According to PBEsol, Be2GePbP4 (space group I-4) has a wavenumber of the lowest-lying optical phonon at the Brillouin zone centre (negative if imaginary) of 91.98 cm^-1. At the r²SCAN+rVV10 level, Fr₂NaLuI₆ (space group Fm-3m, #225) shows a mean Fr Bader volume of 47.6 Å³, a mean Na Bader volume of 9.5 Å³, a mean Lu Bader volume of 15.0 Å³ and a mean I Bader volume of 52.8 Å³. At the an optimally tuned hybrid (PBE-based) level, BaGe₇N₁₀ (space group Pc, #7) shows a tuned short-range exact-exchange admixture of 21.4 % and a mean-square spread of the Wannier orbital chosen for optimal tuning of 1.65 Å². According to r2SCAN, a random solid solution of SiₓTc₁₋ₓC (x = 0.867) (space group F-43m, #216) has a mixing energy per atom (ΔE_mix) of 141.7 meV/atom, an interaction parameter Ω of 2.452 eV per shared site, a net spin moment m_s of 0.07 Bohr magnetons per atom, a ρ of 3.84 g/cm3 and an excess volume over the linear Vegard interpolation between end members of 1.0 %.